Simulation summary

formula & space group & case & theory & change in net spin moment caused by a single vacancy [μB] \\
\hline
B2 Ni1 O6 Zr1 & R-3 & neutral vacant O site & r2SCAN+U & 0.00 \\